When KV₂O₁₃I₃ (Ima2) is calculated with optB88-vdW, the conventional cell volume is 1131 Å³ and the number of atoms in the cell is 76. When Ba6ZnSnO2 (Amm2) is calculated with r2SCAN, the conventional cell volume is 666.4 Å³ and the number of formula units Z is 2. When CaMg₂AsBi (P3m1) is calculated with PBEsol, the conventional cell volume is 130.5 Å³, the number of formula units Z is 1 and the volume per atom is 26.11 Å³. When lithium metaantimonate (Pnna) is calculated with r2SCAN, the conventional cell volume (Z = 4) is 216.6 Å³. When Ga₃In₅N₄As₄ (R3m) is calculated with r2SCAN, the conventional cell volume (hexagonal axes, 48 atoms) is 944.0 Å³. We ran r2SCAN on Y₄Sb₃Bi (P2/c) and found that its conventional cell volume is 485.6 Å³, its number of formula units Z is 2 and its volume per atom is 30.35 Å³. We ran r2SCAN on BaGd2CuO5 (Pnma) and found that its conventional cell volume (Z = 4) is 508.7 Å³. We ran r2SCAN on IrTa₂Si₂ (C2/m) and found that its conventional cell volume (20 atoms) is 301.4 Å³. We ran r2SCAN+U on Mo18O49 (P2/m) and found that its conventional cell volume is 883.7 Å³ and its number of atoms in the cell is 67. We ran r2SCAN on InRhHf₄ (P4/mmm) and found that its conventional cell volume (6 atoms) is 122.3 Å³. When AuCsS (Cmcm) is calculated with PET-OMAD-S (machine-learned potential), the conventional cell volume is 389.2 Å³ and the number of atoms in the cell is 12. We ran rev-vdW-DF2 on TlBiC₂O₆ (P2₁) and found that its conventional cell volume is 286.2 Å³ and its number of atoms in the cell is 20.